{"compound": "EuLaNaF6", "space_group": "P3", "method": "r²SCAN", "cell volume V [Å³]": 127.1, "number of atoms in the cell": 9, "volume per atom [Å³]": 14.12}
{"compound": "Sc2AsSe", "space_group": "I41/amd", "method": "r²SCAN", "conventional cell volume [Å³]": 327.4, "number of formula units Z": 4, "volume per atom [Å³]": 20.46}
{"compound": "MnCa2SrAsF5", "space_group": "P6_3mc", "method": "r2SCAN+U", "cell volume V [Å³]": 338.8, "number of atoms in the cell": 20}
{"compound": "BiSnCu2", "space_group": "P-6m2", "method": "PET-OMat-S (machine-learned potential)", "volume of the conventional unit cell [Å³]": 82.25, "number of atoms in the cell": 4}